Calculated properties

Compound	Space group	Case	Theory	Result	observed
Al$_{15}$Ir$_{7}$Ti$_{8}$	No. 44	-	r²SCAN	E$_{hull}$ 0.0 meV per atom; cohesive energy E$_{c}$ 5.60 eV per atom; density of states at the Fermi energy 0.53 per eV per atom; band value of the electronic specific heat coefficient 37.5 mJ/(mol K²); density ρ 7.85 g/cc; ΔH$_{f}$ (incl. SOC) -0.893 eV per atom	-
CsGaO$_{4}$Ti	No. 8	-	r²SCAN	S$_{vib}$ at 50 K 32.2 J/(mol K); S$_{vib}$ at 100 K 72.8 J/(mol K); S$_{vib}$ at 200 K 138.6 J/(mol K); S$_{vib}$ at 298 K 188.3 J/(mol K); S$_{vib}$ at 600 K 293.3 J/(mol K); S$_{vib}$ at 1000 K 378.0 J/(mol K)	-
hcp Ru	P63/mmc	-	PET-OMAD-S (machine-learned potential)	S at 298.15 K 26.82 J/(mol K)	standard entropy 28.535 J/(mol K) (298.15 K)
AlRuY$_{4}$	No. 15	-	r²SCAN	E$_{hull}$ 60 meV per atom; cohesive energy E$_{c}$ 4.69 eV per atom; density of states at the Fermi energy 0.89 per eV per atom; band value of the electronic specific heat coefficient 12.54 mJ/(mol K²); density ρ 4.96 g/cc	-
PdSb$_{5}$Ti$_{10}$	No. 97	-	r²SCAN	E$_{hull}$ 0.0 meV per atom; cohesive energy E$_{c}$ 4.56 eV per atom; density of states at the Fermi energy 0.60 per eV per atom; band value of the electronic specific heat coefficient 22.7 mJ/(mol K²); density ρ 6.84 g/cc; ΔH$_{f}$ (incl. SOC) -0.584 eV per atom	-
RuZn$_{3}$Zr$_{2}$	No. 166	-	r²SCAN	E$_{hull}$ 85 meV per atom; cohesive energy E$_{c}$ 4.06 eV per atom; density of states at the Fermi energy 0.55 per eV per atom; band value of the electronic specific heat coefficient 7.86 mJ/(mol K²); density ρ 8.13 g/cc	-
Ni$_{7}$Pt	No. 187	(0001) in-plane biaxial strain of +2.4%	PBEsol+DMFT	Sommerfeld coefficient 154.24 mJ/(mol K²)	-
CoMn$_{2}$Ni	No. 187	-	PBEsol+DMFT	Sommerfeld coefficient 27.608 mJ/(mol K²)	-
BaCoGa$_{6}$	No. 123	-	PBEsol+DMFT	Sommerfeld coefficient 11.056 mJ/(mol K²)	-
Cu$_{2}$F$_{4}$Hg	No. 15	-	r²SCAN	E$_{hull}$ 76 meV per atom; cohesive energy E$_{c}$ 3.18 eV per atom; density of states at the Fermi energy 0.27 per eV per atom; band value of the electronic specific heat coefficient 4.48 mJ/(mol K²); density ρ 6.30 g/cc; ΔH$_{f}$ (incl. SOC) -1.489 eV per atom	-
CdPRaSe$_{2}$Sm	No. 63	-	r²SCAN+rVV10, harmonic	ratio of the frequencies just above and just below the lowest phonon gap in r2SCAN (1 for a gapless spectrum) 1.14; phonon zero-point energy computed with the r2SCAN functional 24.2 meV per atom; vibrational entropy S$_{vib}$ at 298 K (r2SCAN) 247.2 J/(mol K)	-
CaAg3In2	C2/m	-	r²SCAN, harmonic	ratio of the frequencies just above and just below the lowest phonon gap in r2SCAN (1 for a gapless spectrum) 1; phonon zero-point energy computed with the r2SCAN functional 18.8 meV per atom; vibrational entropy S$_{vib}$ at 298 K (r2SCAN) 278.4 J/(mol K)	-
O$_{6}$Pt$_{2}$Ti	No. 18	-	r²SCAN+U, quasi-harmonic to first order, at constant pressure, with the electrons' part, if any	r2SCAN+U isobaric heat capacity at 300 K 162.0 J/(mol K)	-
NiRhZnGe	I-4m2	-	r²SCAN	E$_{hull}$ 93 meV per atom; cohesive energy E$_{c}$ 4.19 eV per atom; density of states at the Fermi energy 0.35 per eV per atom; band value of the electronic specific heat coefficient 3.32 mJ/(mol K²); density ρ 9.74 g/cc	-
D022 Pt$_{3}$V	-	-	PBEsol+DMFT	Sommerfeld coefficient 17.412 mJ/(mol K²)	-
CoRh(100) surface	No. 141	7.2 Å thick layer	PBEsol+DMFT	Sommerfeld coefficient 40.82 mJ/(mol K²)	-
Cs$_{3}$F$_{12}$Pb$_{4}$	No. 229	-	r²SCAN	E$_{hull}$ 46 meV per atom; cohesive energy E$_{c}$ 3.87 eV per atom; density of states at the Fermi energy 0.15 per eV per atom; band value of the electronic specific heat coefficient 6.8 mJ/(mol K²); density ρ 5.65 g/cc; ΔH$_{f}$ (incl. SOC) -2.539 eV per atom	-
SrRuCuZn	R3m	-	PBEsol+DMFT	Sommerfeld coefficient 4.604 mJ/(mol K²)	-
monoclinic Li2SnO3	C2/c	element: Li	r²SCAN, harmonic	ratio of the frequencies just above and just below the lowest phonon gap in r2SCAN (1 for a gapless spectrum) 1; phonon zero-point energy computed with the r2SCAN functional 64.9 meV per atom; vibrational entropy S$_{vib}$ at 298 K (r2SCAN) 111.0 J/(mol K); average vibrational frequency of Li (r2SCAN) 301 1/cm; ⟨F⟩_Li (r²SCAN) 43 N/m; one-dimensional root-mean-square displacement of lithium at 0 K from r2SCAN 0.0993 Å	-
RbYbO2	R-3m	-	r²SCAN	Cv (T = 50 K) 24.0 J/(mol K); Cv (T = 100 K) 48.4 J/(mol K); Cv (T = 200 K) 76.0 J/(mol K); Cv (T = 298 K) 87.2 J/(mol K); Cv (T = 600 K) 96.4 J/(mol K); Cv (T = 1000 K) 98.4 J/(mol K)	-
Na2ZnSnSe4	I-42m	-	a learned potential, harmonic, on a structure that the potential relaxed and DFT didn't	upper-to-lower edge frequency ratio of the lowest phonon band gap (machine-learning potential, 1 if no gap) 1.04; zero-point energy from a machine-learned potential 24.2 meV per atom; vibrational entropy at 298 K by a learned potential 323.2 J/(mol K)	-
Ag$_{6}$MgY$_{5}$	No. 71	-	r²SCAN	E$_{hull}$ 23 meV per atom; cohesive energy E$_{c}$ 3.58 eV per atom; density of states at the Fermi energy 0.65 per eV per atom; band value of the electronic specific heat coefficient 18.5 mJ/(mol K²); density ρ 6.72 g/cc	-
HfP$_{4}$Sr$_{2}$Zr	No. 10	-	r²SCAN	E$_{hull}$ 0.0 meV per atom; cohesive energy E$_{c}$ 5.06 eV per atom; density of states at the Fermi energy 0.10 per eV per atom; band value of the electronic specific heat coefficient 1.76 mJ/(mol K²); density ρ 5.15 g/cc; ΔH$_{f}$ (incl. SOC) -1.415 eV per atom	-
V	No. 229	initialized in the R$\bar{3}$m phase	LDA	mean linear thermal expansivity at 300 K 7.739 10⁻⁶/K; average Grüneisen parameter at 300 K 1.511; heat capacity at constant pressure (300 K) 24.50 J/(mol K); S at 298.15 K 29.93 J/(mol K)	linear thermal expansion coefficient 8.3 10⁻⁶/K (bcc, 296 to 373 K), Grüneisen parameter 1.36 (298 K, heat capacity taken from Debye model, expansion and bulk modulus), heat capacity 24.89 J/(mol K) (bcc), standard entropy 28.9 J/(mol K) (bcc, 298 K)